| Compound | Space group | System | Functional | Result |
|---|---|---|---|---|
| BiRhO3 | Pnma | (100) surface, ending in 2 O over Bi | DFT (r2SCAN) | outward relaxation of surface O atoms relative to the slab center -0.14 Å |
| TaRu3 | R-3m, No. 166 | (10-11) face, outermost layer half a layer of Ru, subsurface 2 Ru and TaRu | DFT (r2SCAN) | outward relaxation of surface Ru atoms relative to the slab center -0.17 Å |
| L21 Pd2MnSn | - | (110) face, outermost layer Pd2MnSn, subsurface Pd2MnSn | DFT (r2SCAN) | outward relaxation of surface Pd atoms relative to the slab center -0.14 Å; outward relaxation of surface Mn atoms relative to the slab center -0.01 Å; outward relaxation of surface Sn atoms relative to the slab center 0.14 Å |
| NiMn(SeO4)2 | P-3m1 | (10-11) surface, ending in half a plane of Ni over 2 O | r2SCAN+U | outward relaxation of surface Ni atoms relative to the slab center -2.31 Å |
| Zr5GaSn3 | P63/mcm | (0001) surface, ending in half a plane of Zr2Ga over Zr3Sn3 | DFT (r2SCAN) | outward relaxation of surface Zr atoms relative to the slab center -0.22 Å; outward relaxation of surface Ga atoms relative to the slab center -0.06 Å |
| cesium tetradecahydrononaborate | P-1, No. 2 | (010) face, outermost layer H, subsurface BH2 | DFT (r2SCAN) | outward relaxation of surface H atoms relative to the slab center 0.05 Å |
| Y3Si2O8Cl | Pnma, No. 62 | (010) face, outermost layer O, subsurface YO | DFT (r2SCAN) | outward relaxation of surface O atoms relative to the slab center -0.09 Å |
| α-cesium pentaborate | - | (011) face, outermost layer B, subsurface O | DFT (r2SCAN) | outward relaxation of surface B atoms relative to the slab center 0.06 Å |
| scandium(III) selenide | C2/c, No. 15 | (131) face, outermost layer Sc2Se3, subsurface Sc2Se3 | DFT (r2SCAN) | outward relaxation of surface Sc atoms relative to the slab center -0.14 Å |
| GaAlTe3 | Cc, No. 9 | (010) face, outermost layer AlTe2, subsurface Te | r2SCAN+rVV10 | outward relaxation of surface Al atoms relative to the slab center -0.50 Å |
| strontium sulphide | Pm-3m, No. 221 | (211) face, outermost layer SrS, subsurface SrS | DFT (r2SCAN) | outward relaxation of surface Sr atoms relative to the slab center -0.19 Å; outward relaxation of surface S atoms relative to the slab center -0.01 Å |
| NbNi4Rh | F-43m | (100) surface, ending in half a plane of Rh over 2 Ni | DFT (r2SCAN) | outward relaxation of surface Rh atoms relative to the slab center -0.32 Å |
| YRhGe2 | Immm, No. 71 | (100) face, outermost layer YRhGe2, subsurface YRhGe2 | DFT (r2SCAN) | outward relaxation of surface Rh atoms relative to the slab center -0.09 Å |
| YTiAs | P4/nmm, No. 129 | (001) face, outermost layer Y, subsurface As | DFT (r2SCAN) | outward relaxation of surface Y atoms relative to the slab center -0.13 Å |
| SrAu2SnS4 | I222, No. 23 | (011) face, outermost layer half a layer of Sr, subsurface S | r2SCAN+rVV10 | outward relaxation of surface Sr atoms relative to the slab center -1.00 Å |
| Nb4SiTe4 | Pbam, No. 55 | (010) face, outermost layer Te, subsurface Te and Nb | r2SCAN+rVV10 | outward relaxation of surface Te atoms relative to the slab center -0.01 Å |
| TlCu6S4 | I4/mmm, No. 139 | (103) face, outermost layer half a layer of Tl, subsurface Cu | DFT (r2SCAN) | outward relaxation of surface Tl atoms relative to the slab center -0.13 Å |
| Hf3Zr3GaSb2 | P-62m, No. 189 | (10-10) face, outermost layer Zr, subsurface Sb | DFT (r2SCAN) | outward relaxation of surface Zr atoms relative to the slab center -0.27 Å |
| Al4SnO7 | Pmn21, No. 31 | (110) face, outermost layer O, subsurface Sn | DFT (r2SCAN) | outward relaxation of surface O atoms relative to the slab center -0.16 Å |
| YAu | Cmcm | (110) surface, ending in Y over Au | DFT (r2SCAN) | outward relaxation of surface Y atoms relative to the slab center -0.24 Å |
| rock-salt LaSe | Fm-3m | (100) surface, ending in LaSe over LaSe | r2SCAN+rVV10 | outward relaxation of surface La atoms relative to the slab center -0.18 Å; outward relaxation of surface Se atoms relative to the slab center 0.18 Å |
| Wadsley–Roth Nb12WO33 | - | (10-1) face, outermost layer O, subsurface half a layer of Nb, half a layer of O, O (out of 3 O), half a layer of Nb, 2 O (out of 3 O), half a layer of O, half a layer of Nb and O | DFT (r2SCAN) | outward relaxation of surface O atoms relative to the slab center 0.23 Å |
| C36H34N2NiO6 | P-1, No. 2 | (01-1) face, outermost layer H, subsurface H (out of C2OH), H, CH, H, H (out of CH2), C2H (out of C3H2), C (out of CN), N (out of CN), CH (out of C3H2), CH (out of CH2), H, C, C2O (out of C2OH) and 3 H | r2SCAN+rVV10 | outward relaxation of surface H atoms relative to the slab center -2.25 Å |
| Ba2H3Br | P-3m1, No. 164 | (0001) face, outermost layer half a layer of Br, subsurface Ba | DFT (r2SCAN) | outward relaxation of surface Br atoms relative to the slab center -0.21 Å |